HfPt₃ in P6₃/mmc by PBE => unit-cell volume 131.6 Å³, number of atoms in the cell 8
In₇Se₂₀Y in Cm by r²SCAN+rVV10 => unit-cell volume (56 atoms) 1565 Å³
Cl₂CsILi₂ in I-42m by rMS-RPBEl => unit-cell volume (24 atoms) 789.1 Å³, volume per atom 32.88 Å³
AlNbO₄ (aluminum orthoniobate) in F-43m by r2SCAN => unit-cell volume (24 atoms) 566.2 Å³
Ni₇Si in P-6m2 by LDA => unit-cell volume (Z = 1) 80.42 Å³, volume per atom 10.05 Å³
Bi₂Sb₂Sc₅Te in C2/m by PBEsol => unit-cell volume 501.4 Å³, number of formula units Z 2
C₆Ta₅W in Cmmm by PET-OMAD-S (machine-learned potential) => unit-cell volume (24 atoms) 259.9 Å³
Cu₄GeLa₂P₂Sb in I2₁2₁2₁ by PBEsol => unit-cell volume (Z = 4) 708.7 Å³
B₃BrS₄ in P3₁21 by r2SCAN => unit-cell volume 718.3 Å³, number of atoms in the cell 24, volume per atom 29.93 Å³
Cu₅W in R32 by SevenNet-0 (machine-learned potential) => unit-cell volume (hexagonal axes, Z = 3) 229.7 Å³, volume per atom 12.76 Å³
Mg2ZnP2 in I4/mmm by PET-OMat-S (machine-learned potential) => unit-cell volume (Z = 2) 213.4 Å³
S₄ScTl₂Y in P2/m by PET-OMAD-S (machine-learned potential) => unit-cell volume 189.2 Å³, number of atoms in the cell 8
NaI in Fm-3m by PET-OMat-S (machine-learned potential) => unit-cell volume 279.5 Å³, number of formula units Z 4
Al₃GaN₄ in P3m1 by r2SCAN => unit-cell volume 85.20 Å³, number of formula units Z 1
BiO₉Ta₃ in Pnma by r2SCAN => unit-cell volume (52 atoms) 631.8 Å³
Co₃Si₅W in I-4m2 by PET-MAD-S 1.6 (machine-learned potential) => unit-cell volume (18 atoms) 237.2 Å³
Ca3Sc3Si2TaO14 in P321 by HSE06 => unit-cell volume 301.3 Å³, number of formula units Z 1, volume per atom 13.10 Å³
La₅Si₃ in I4/mcm by r²SCAN0 => unit-cell volume (Z = 4) 908.2 Å³
AcPtSb in P6₃/mmc by r²SCAN+rVV10 => unit-cell volume 161.8 Å³, number of atoms in the cell 6, volume per atom 26.96 Å³
Ga₃Mg₂SiY₆ in I4mm by LDA => unit-cell volume 534.2 Å³, number of atoms in the cell 24, volume per atom 22.26 Å³
BaPt2Au in R-3m by r2SCAN => unit-cell volume (hexagonal axes, 12 atoms) 305.2 Å³
B₄O₁₂Sc₃Y in R32 by r2SCAN => unit-cell volume (hexagonal axes, Z = 3) 647.4 Å³, volume per atom 10.79 Å³
Ge₂Hf₂Pd₄Si₂Zr in Immm by PET-OMat-S (machine-learned potential) => unit-cell volume 365.5 Å³, number of atoms in the cell 22
Hf2B3C in Imm2 by r2SCAN => unit-cell volume 115.2 Å³, number of atoms in the cell 12
Mn₅Pd₃ in Cmmm by r2SCAN => unit-cell volume 234.6 Å³, number of atoms in the cell 16
Br₅FeRbSr in C2/c by r²SCAN+U+rVV10 => unit-cell volume (Z = 4) 1173 Å³, volume per atom 36.66 Å³
AuLa₄Ru₂ in Cc by r2SCAN => unit-cell volume (28 atoms) 761.9 Å³
CoCr₂CuTe₆ in P-4m2 by r²SCAN+rVV10 => unit-cell volume (80 atoms) 1955 Å³, volume per atom 24.44 Å³
Ba2GaAl2 in C2/m by r2SCAN => unit-cell volume 654.0 Å³, number of atoms in the cell 20, volume per atom 32.70 Å³
Ag₂In₇La₃ in R-3m by r2SCAN => unit-cell volume (hexagonal axes) 917.3 Å³, number of atoms in the cell 36
AlCu₄Ti in Cmmm by MS-PBEl => unit-cell volume (Z = 2) 152.2 Å³, volume per atom 12.68 Å³
AsO₆PbSb in P312 by r2SCAN => unit-cell volume 123.6 Å³, number of formula units Z 1